Calculated properties

B3AlAsSb3 (space group P3m1) was studied in PBEsol, where its unit-cell volume equals 152.1 Å³ and its number of formula units Z equals 1.

Within PBE, AlSc2InN4 (space group I-4m2) is found to have a unit-cell volume of 180.0 Å³ and a number of formula units Z of 2.

Within PBEsol, Fe2V5Nb (space group I4/mmm) is found to have a unit-cell volume of 201.4 Å³ and a number of atoms in the cell of 16.

NbCuCs2Se4 (space group Fddd) was studied in r²SCAN+rVV10, where its unit-cell volume equals 2108 Å³, its number of formula units Z equals 8 and its volume per atom equals 32.93 Å³.

Within r²SCANh, NaBa3TaO6 (space group R-3c) is found to have a unit-cell volume (hexagonal axes, Z = 6) of 1090 Å³.

Al2Cd2Ni3 (space group I4/mmm) was studied in r²SCAN, where its unit-cell volume equals 194.2 Å³ and its number of atoms in the cell equals 14.

Within r²SCAN, Mg2Co5AlB2 (space group P4/mbm) is found to have a unit-cell volume (20 atoms) of 210.8 Å³ and a volume per atom of 10.54 Å³.

Within MACE-MPA-0 (machine-learned potential), La3PrO4Cl4 (space group I4mm) is found to have a unit-cell volume of 466.4 Å³, a number of formula units Z of 2 and a volume per atom of 19.43 Å³.